1. AlAgCo₂ in P3m1, +1% [11̄00] uniaxial strain: PBEsol+DMFT electronic specific heat coefficient 61.20 mJ/(mol K²)
2. Ni2PdIn2 in P3m1: PBEsol+DMFT electronic specific heat coefficient 7.990 mJ/(mol K²)
3. NiZn with Pt on 2 of 10 Ni sites and Sb on 4 of 10 Zn sites: DFT (r2SCAN) (remark: it fails the test of stability) excess volume relative to the pure elements -13.0 %, energy of formation ΔE_f -0.150 eV/atom, energy above the convex hull of competing phases 0.18 eV/atom
4. Zn₅AuAg₂ in I4/mmm: DFT (r2SCAN) energy above the convex hull 28 meV per atom, cohesive energy per atom 2.15 eV atom⁻¹, D(E_F) 0.23 per eV per atom, band value of the electronic specific heat coefficient 4.32 mJ/(mol K²), density 10.11 g/cm³, formation energy per atom including spin-orbit coupling -0.092 eV atom⁻¹
5. FeMnTi₂ in P4/mmm, (110) slab, 6.2 Å thick film: PBEsol+DMFT electronic specific heat coefficient 40.72 mJ/(mol K²)
6. non-crystalline Ge₃₈Sb₆Se₂₇Te₂₉: r2SCAN+rVV10 (remark: a learned potential made the glass) S_vib(300 K) 5.26 k_B per atom, zero-point vibrational energy 23.1 meV per atom
7. Na₂RbGe₁₇ in Fd3̄m: DFT (r2SCAN) energy above the convex hull 11 meV per atom, cohesive energy per atom 3.50 eV atom⁻¹, D(E_F) 0.33 per eV per atom, band value of the electronic specific heat coefficient 15.4 mJ/(mol K²), density 4.84 g/cm³
8. CoFeMg₂Ge₂ in Ibam: DFT (r2SCAN) energy above the convex hull 80 meV per atom, cohesive energy per atom 3.60 eV atom⁻¹, D(E_F) 0.26 per eV per atom, band value of the electronic specific heat coefficient 3.60 mJ/(mol K²), density 5.35 g/cm³
9. Mn₆Ta₅Hf in Cmmm, (010) slab, 12.9 Å thick film: PBEsol+DMFT electronic specific heat coefficient 53.42 mJ/(mol K²)
10. a-B₁₆Fe₆₈Mo₄Ni₁₀Si₂: DFT (r2SCAN) (remark: a learned potential made the glass) S_vib(300 K) 3.13 k_B per atom, zero-point vibrational energy 46.1 meV per atom
11. VNi2Pd6 in C2/m: DFT (r2SCAN) energy above the convex hull 55 meV per atom, cohesive energy per atom 4.39 eV atom⁻¹, D(E_F) 0.93 per eV per atom, band value of the electronic specific heat coefficient 19.80 mJ/(mol K²), density 10.76 g/cm³
12. Y8O10(O2)F2 in C2/m: a learned potential, quasi-harmonic to first order, at constant pressure, without any electrons' part, on a structure that the potential relaxed and DFT didn't constant-pressure heat capacity at 300 K from a machine-learning potential 447 J/(mol K)
13. KNOF₂ in Pnma: DFT (r2SCAN) vibrational entropy at 50 K 18.0 J/(mol K), vibrational entropy at 100 K 52.5 J/(mol K), vibrational entropy at 200 K 109.0 J/(mol K), vibrational entropy at 298 K 149.0 J/(mol K), vibrational entropy at 600 K 226.5 J/(mol K), vibrational entropy at 1000 K 286.0 J/(mol K)
14. Al₂CuRu in P4/mmm: DFT (r2SCAN) energy above the convex hull 35 meV per atom, cohesive energy per atom 4.90 eV atom⁻¹, D(E_F) 0.35 per eV per atom, band value of the electronic specific heat coefficient 3.28 mJ/(mol K²), density 6.97 g/cm³
15. Cu₂Pd₄Ni₅ in P1̄: DFT (r2SCAN) energy above the convex hull 80 meV per atom, cohesive energy per atom 4.28 eV atom⁻¹, D(E_F) 0.86 per eV per atom, band value of the electronic specific heat coefficient 22.3 mJ/(mol K²), density 10.26 g/cm³
16. V₈C₇ in P4₃32: DFT (r2SCAN) energy above the convex hull 3 meV per atom, cohesive energy per atom 6.69 eV atom⁻¹, D(E_F) 0.51 per eV per atom, band value of the electronic specific heat coefficient 18.1 mJ/(mol K²), density 5.71 g/cm³; vs lab value: density = 5480 kg/m³ (cubic)
17. Ni₃Hf₈Ge in P422: PBEsol+DMFT electronic specific heat coefficient 31.28 mJ/(mol K²)
18. In₅Zn₂Mg₁₂ in C2/m: DFT (r2SCAN) energy above the convex hull 85 meV per atom, cohesive energy per atom 1.91 eV atom⁻¹, D(E_F) 0.36 per eV per atom, band value of the electronic specific heat coefficient 16.1 mJ/(mol K²), density 3.91 g/cm³
19. RhAlCa₂O₆ in P2₁/c: DFT (r2SCAN) energy above the convex hull 24 meV per atom, cohesive energy per atom 5.46 eV atom⁻¹, D(E_F) 0.33 per eV per atom, band value of the electronic specific heat coefficient 7.8 mJ/(mol K²), density 4.77 g/cm³
20. Ni₄NdSi in Cmmm: DFT (r2SCAN) energy above the convex hull 0.0 meV per atom, D(E_F) 0.64 per eV per atom, band value of the electronic specific heat coefficient 9.00 mJ/(mol K²), density 8.16 g/cm³
21. Ca₂GeN in Cmcm: DFT (r2SCAN) energy above the convex hull 116 meV per atom, cohesive energy per atom 3.99 eV atom⁻¹, D(E_F) 0.22 per eV per atom, band value of the electronic specific heat coefficient 2.08 mJ/(mol K²), density 3.53 g/cm³
22. MnMgF₅ in P1̄: r2SCAN+U C_V at 50 K 23.8 J/(mol K), C_V at 100 K 65.8 J/(mol K), C_V at 200 K 119.0 J/(mol K), C_V at 298 K 142.8 J/(mol K), C_V at 600 K 165.2 J/(mol K), C_V at 1000 K 170.8 J/(mol K)
23. Zr6MnGe2 in P-62m: DFT (r2SCAN) energy above the convex hull 65 meV per atom, cohesive energy per atom 5.52 eV atom⁻¹, D(E_F) 0.87 per eV per atom, band value of the electronic specific heat coefficient 18.54 mJ/(mol K²), density 6.84 g/cm³
24. NbCoGa2 in P4/mmm, -1% uniaxial strain along [100]: PBEsol+DMFT electronic specific heat coefficient 9.832 mJ/(mol K²)